1. monoclinic hafnium(IV) oxide, N$_{O}$-H$_{i}$: HSE06 hybrid DFT (remark: the host may rearrange around N_O–H_i(+5); N_O–H_i(+5) may not be converged) binding energy (positive if they attract) (N_O(+4) + H_i(+1) → N_O–H_i(+5)) -0.64 eV
2. Na$_2$O$_2$Zn (No. 14), evaluated at temperature T = 300 K: r2SCAN meta-GGA lattice thermal conductivity within one 100 nm grain (a) 2.2 W/(m K), lattice thermal conductivity within one 100 nm grain (b) 2.7 W/(m K), lattice thermal conductivity within one 100 nm grain (c) 2.3 W/(m K)
3. Al$_2$BaBi$_2$O$_7$ (No. 155): r2SCAN meta-GGA gap slope with pressure -48.4 meV/GPa, calculated gap slope with log volume 2.73 eV, calculated least direct gap slope with log volume 1.50 eV, hydrostatic bulk modulus 56.5 GPa
4. Hf$_x$Mo$_{1-x}$O$_2$ (x = 0.625) (No. 14), random solid solution: HSE06 hybrid DFT calculated band gap 2.48 eV
5. NiCu3Al4 (P4/mmm): r2SCAN meta-GGA lowest optical phonon at the zone centre (negative if imaginary) 103.4 cm⁻¹
6. B$_2$CrMn$_5$Ti$_2$ (No. 127): r2SCAN meta-GGA field gradient Vzz (Ti) -2.15 ×10²¹ V/m², field gradient's asymmetry (Ti) 0.86, quadrupole coupling size (Ti) 12.8 MHz, highest NQR line (Ti) 2.53 MHz, field gradient Vzz (Cr) -0.03 ×10²¹ V/m², field gradient Vzz (B) -0.31 ×10²¹ V/m²
7. AsGeSe (No. 52), Sb$_{Se}$ defect: r²SCAN+rVV10 with HSE06 band edges transition level above valence band (+1/0) 0.55 eV, transition level below conduction band (+1/0) 1.71 eV, transition level above valence band (0/-1) 1.34 eV, transition level below conduction band (0/-1) 0.93 eV
8. Cu$_6$NbO$_8$ (No. 97): r2SCAN meta-GGA energy of formation -1.12 eV per atom